| formula | space group | theory | result |
|---|---|---|---|
| SrPbAsI | Pmm2, No. 25 | PET-OMAD-S (machine-learned potential) | volume of the conventional unit cell 181.1 Å³; number of formula units Z 1 |
| PtCu | P-6m2 | PBEsol | volume of the conventional unit cell 26.90 Å³; number of atoms in the cell 2; volume per atom 13.45 Å³ |
| PaRu$_3$ | Pm-3m, No. 221 | r²SCAN | volume of the conventional unit cell (Z = 1) 64.72 Å³ |
| SnGeBi$_4$Se$_8$ | Cm, No. 8 | rev-vdW-DF2 | volume of the conventional unit cell 785.1 Å³; number of formula units Z 2 |
| MgScCu | P-62m, No. 189 | vdW-DF3-opt1 | volume of the conventional unit cell (9 atoms) 162.3 Å³ |
| CGe$_9$Si$_2$ | P3m1, No. 156 | PBEsol | volume of the conventional unit cell 245.3 Å³; number of atoms in the cell 12 |
| MgZnSi$_2$O$_6$ | Cm, No. 8 | PBEsol | volume of the conventional unit cell (20 atoms) 203.8 Å³; volume per atom 10.19 Å³ |
| Ba$_4$Bi$_2$Te | I-42d, No. 122 | r²SCAN+rVV10 | volume of the conventional unit cell 1172 Å³; number of atoms in the cell 28 |
| SrTaOF$_5$ | Pmmn, No. 59 | r²SCAN | volume of the conventional unit cell (Z = 2) 212.2 Å³ |
| Ag$_2$AuTlTiS$_4$ | P-42m, No. 111 | HSE12 | volume of the conventional unit cell (Z = 1) 235.2 Å³; volume per atom 26.13 Å³ |
| simple cubic Sb | - | LDA | volume of the conventional unit cell (1 atom) 28.52 Å³ |
| La$_2$PtCuP$_2$ | P-6m2, No. 187 | rMS-RPBEl | volume of the conventional unit cell (Z = 1) 124.5 Å³ |
| Rb3VO3Se | P21/m | r²SCAN | volume of the conventional unit cell 385.8 Å³; number of atoms in the cell 16; volume per atom 24.11 Å³ |
| AgTe3 | Im-3m | r²SCAN | volume of the conventional unit cell 228.2 Å³; number of formula units Z 2 |
| NbSe$_2$ | P6$_3$mc, No. 186 | vdW-DF3-opt2 | volume of the conventional unit cell (Z = 4) 257.5 Å³ |
| LiTl2AsBr6 | R-3 | r²SCAN+rVV10 | volume of the conventional unit cell (hexagonal axes, 30 atoms) 865.8 Å³; volume per atom 28.86 Å³ |
| NaBeN | P6$_3$/mmc, No. 194 | r²SCAN | volume of the conventional unit cell (6 atoms) 59.40 Å³ |
| Mg$_2$ZnAs$_2$ | P3m1, No. 156 | r²SCAN+D3(BJ) | volume of the conventional unit cell (5 atoms) 97.57 Å³ |
| V$_2$Ni$_2$GeSi | P4mm, No. 99 | r²SCAN | volume of the conventional unit cell 74.97 Å³; number of formula units Z 1; volume per atom 12.50 Å³ |
| Ni$_2$CoAl$_3$ | Cmmm, No. 65 | r²SCAN | volume of the conventional unit cell (Z = 2) 138.8 Å³; volume per atom 11.57 Å³ |
| K$_4$Si$_5$ | I4, No. 79 | r²SCAN | volume of the conventional unit cell (18 atoms) 576.0 Å³ |
| Cd$_4$ZnSe$_2$Te$_3$ | Imm2, No. 44 | PBEsol | volume of the conventional unit cell 607.9 Å³; number of atoms in the cell 20 |
| BaSrHfZrO$_6$ | P2/m, No. 10 | PBE | volume of the conventional unit cell 146.1 Å³; number of formula units Z 1 |
| TiTe$_5$ | Cm, No. 8 | r²SCAN+rVV10 | volume of the conventional unit cell 369.5 Å³; number of formula units Z 2; volume per atom 30.79 Å³ |
| Sn3GeSi2 | C2221 | PET-OMat-S (machine-learned potential) | volume of the conventional unit cell 687.8 Å³; number of atoms in the cell 24; volume per atom 28.66 Å³ |
| AuScSeS | P3m1 | r²SCAN | volume of the conventional unit cell (4 atoms) 88.80 Å³ |
| InAl$_4$P$_4$Sb | R3m, No. 160 | PET-MAD-S 1.6+D3(BJ) (machine-learned potential) | volume of the conventional unit cell (hexagonal axes) 685.1 Å³; number of formula units Z 3; volume per atom 22.84 Å³ |
| MgZnP$_4$ | P2$_1$/c, No. 14 | r²SCAN+rVV10 | volume of the conventional unit cell (24 atoms) 505.9 Å³; volume per atom 21.08 Å³ |
| HfSi | Cmmm, No. 65 | PET-OMat-S (machine-learned potential) | volume of the conventional unit cell 71.13 Å³; number of formula units Z 2 |
| Zr$_2$CN$_4$ | P-3m1, No. 164 | optB88-vdW | volume of the conventional unit cell (7 atoms) 89.18 Å³ |
| TiPt$_2$S$_5$Se | P3m1, No. 156 | HSE06+D3(BJ) | volume of the conventional unit cell 162.5 Å³; number of atoms in the cell 9; volume per atom 18.05 Å³ |
| Sc$_2$Rh$_4$GaAl | P4/mmm, No. 123 | HSE06 | volume of the conventional unit cell (8 atoms) 117.7 Å³; volume per atom 14.71 Å³ |